Simulation summary

At the r2SCAN level, Li3AuZn (space group C2/c, #15) shows a cell volume (20 atoms) of 298.7 Å³.
According to r²SCAN+rVV10, Ba3Cr4P4 (space group I4/mmm, #139) has a cell volume of 535.3 Å³ and a number of atoms in the cell of 22.
According to vdW-DF3-opt2, B20 PtAl has a cell volume of 117.0 Å³ and a number of atoms in the cell of 8.
According to PET-OMAD-S (machine-learned potential), LiLa (space group P4/mmm, #123) has a cell volume of 55.56 Å³ and a number of formula units Z of 1.
At the PBE level, KNaPbN2 (space group P-4m2, #115) shows a cell volume of 108.4 Å³, a number of formula units Z of 1 and a volume per atom of 21.67 Å³.
At the optB86b-vdW level, lanthanum bromide (space group Cmcm, #63) shows a cell volume (Z = 4) of 488.4 Å³.
According to HSE06, Ga2ZnGeN4 (space group I-4, #82) has a cell volume of 181.4 Å³, a number of formula units Z of 2 and a volume per atom of 11.34 Å³.
According to r²SCAN+rVV10, CsCaRu4As4 (space group P4/mmm, #123) has a cell volume (10 atoms) of 209.0 Å³.
According to r²SCAN+U, Sr8Cu7MgF32 (space group Immm, #71) has a cell volume (Z = 2) of 1355 Å³.
According to r²SCAN+rVV10, ZrPt2Se4Te2 (space group P-3m1) has a cell volume of 217.2 Å³, a number of atoms in the cell of 9 and a volume per atom of 24.14 Å³.
According to r2SCAN, layered perovskite distrontium ruthenate (space group I4/mmm, #139) has a cell volume (14 atoms) of 192.2 Å³ and a volume per atom of 13.73 Å³.
At the r2SCAN level, BeSnGeO4 (space group Cm, #8) shows a cell volume of 184.0 Å³, a number of atoms in the cell of 14 and a volume per atom of 13.14 Å³.